Simulation summary

[HSE] AuSbTe in C2/c: calculated least direct gap = 0.73 eV
[r2SCAN+rVV10] ReO2Cl2 in I4/mmm: net moment = 0.0 μB per atom
[r²SCAN] Cu3VO5Cl in Cm: energy of formation = -1.3 eV per atom
[LDA (VWN)] CaF2-type cobalt disilicide, external pressure of 10 GPa: density of states within about 0.2 eV of the Fermi level = 0.321 states/eV per atom, mean Fermi velocity = 7.819 10⁵ m/s
[GGA-PBEsol] galena (lead sulphide) in Fm-3m, #225, -1.5% isotropic strain within the (001) plane: lowest optical phonon at the zone centre (negative if imaginary) = 67.29 cm⁻¹
[at 0 K, LDA] TlTeO2F in Cm, #8: largest clamped Pockels coefficient r = 12.55 pm/V, largest clamped n³r = 157.0 pm/V, largest clamped n³r over the permittivity along the field = 10.00 pm/V
[r²SCAN] bismuth metasilicate in C2/c, #15: density = 7.10 g/cm³, energy above competing phases = 65 meV/atom, cohesive energy = 4.86 eV/atom
[r²SCAN] SiGe in P-3m1, +2% biaxial strain in the (0001) plane: volume = 22 Å³ per atom
[r²SCAN] ScGaF6 in R-3: density = 3.54 g/cm³, energy above competing phases = -6 meV/atom, cohesive energy = 5.10 eV/atom
[an optimally tuned hybrid (PBE-based, with a spin-orbit correction)] Li3InO3 in R-3: calculated excess of the least direct gap over the band gap, by the optimally tuned hybrid = 0.18 eV
[TASK] NaInSe2 in R-3m, #166, constrained to the NaInS2 lattice: calculated band gap = 2.2 eV
[a learned potential, Reuss's bound at 300 K, on a structure that the potential relaxed and DFT didn't] TbScNi2 in Fm-3m, #225: Reuss bulk modulus at 300 K by a learned potential = 93.1 GPa
[PBEsol on HSE06 bands + SOC] BeZnS2 in P3m1, #156, +1.5% isotropic strain within the (0001) plane: electron mobility at 300 K (mean over directions) = 69.02 cm²/(V s), electron mobility at 300 K (in the strained plane, on average) = 74.80 cm²/(V s), electron mobility at 300 K (normal to the strained plane) = 57.47 cm²/(V s), hole mobility at 300 K (mean over directions) = 45.59 cm²/(V s), hole mobility at 300 K (in the strained plane, on average) = 51.14 cm²/(V s), hole mobility at 300 K (normal to the strained plane) = 34.48 cm²/(V s)
[GGA-PBE] Sr2InNbN4 in C2/m, #12: hole mass (harmonic mean over directions) = 0.483 m_e
[HSE03] ScSbSe2Te, 2D sheet: calculated smallest direct gap = 0.892 eV
[DFT-LDA] BAlSb2 in R3m, #160: density of states within about 0.2 eV of the Fermi level = 0.068 states/eV per atom
[a test of r2SCAN+rVV10's magnetic order (no splitting calculated)] Co2(AsO4)F in I41/amd: mean altermagnetic splitting in HSE06 = 0.000 eV
[r2SCAN+rVV10] Bi2CdSe4 in Fd-3m, #227: net moment = 0.0 μB per atom
[GGA-PBEsol] nickeline (nickel arsenide) in P6_3/mmc, #194: lattice constant a = 3.600 Å, lattice constant c = 4.940 Å, density = 8.003 g/cm³, mean distance to the nearest neighbour = 2.418 Å [lab value: a = 3.619, c = 5.035 Å (NiAs type), density 7.78 g/cm³ (nickeline, specific gravity)]
[r²SCAN] Ti3Ga in I4/mmm: largest atomic moment = 0.79 μB, magnetisation = 0.00 T, size of the spin polarisation at Fermi level = 0.0 %, lead of parallel spins over the best other order = -9.3 meV per magnetic atom
[GGA-PBEsol] B2 MgAu in Pm-3m, #221, -1.6% uniaxial deformation along [001]: resistivity at 300 K = 6 μΩ cm
[GGA-PBEsol] Pb in I41/amd: density = 11.05 g/cm³, mean distance to the nearest neighbour = 3.181 Å, lattice constant a = 6.145 Å, lattice constant c = 3.299 Å, mean distance from the Pb site to its 6 nearest neighbours = 3.221 Å [lab value: Pb (Fm-3m): density 11.35 g/cm³ (rolled)]
[an independent-particle absorption spectrum (r2SCAN, shifted to HSE06's gap)] double perovskite LiSr2ReO6 in Fm-3m: birefringence at 589 nm = 0.000, refractive index at 589 nm = 2.36, calculated height of the onset of absorption above the band gap = 0.36 eV
[HSE] Pb3Ta4O13 in R3m, #160: calculated band gap = 4.1 eV
[GGA-PBE] A7 antimony (remark: doubtful: the k-mesh, or the interpolation on it, may be too coarse): density of states within about 0.4 eV of the Fermi level = 0.170 states/eV per atom
[r²SCAN] scandium oxyfluoride in Pmmn, #59: electronic permittivity = 3.50
[r2SCAN+rVV10] ReN2Cl4 in I4/m: net moment = 0.0 μB per atom
[DFT-LDA] ordered In0.5Ga0.5S0.5Se0.5 in R3m, #160, 2D sheet, 2 monolayers: cleavage energy = 0.2 J/m²
[r²SCAN] Mn5Fe4Al3 in C2/m, #12: density = 5.95 g/cm³, cohesive energy = 3.91 eV/atom, states at Fermi level = 0.41 per eV per atom
[r²SCAN] KNbS3 in R3m (remark: doubtful): calculated smallest direct gap = 1.577 eV
[HSEsol] RbLiSe in P4/nmm: energy of formation = -1.3 eV per atom
[GGA-PBEsol] Ta3Ru2Al in P4/mmm, #123: lowest optical phonon at the zone centre (negative if imaginary) = 72.70 cm⁻¹, resistivity from phonons at 300 K (in the basal plane) = 35.52 μΩ cm, resistivity from phonons at 300 K (along c) = 127.9 μΩ cm, electron-phonon coupling constant λ = 0.711, electrons' mean free path at 300 K = 4.195 nm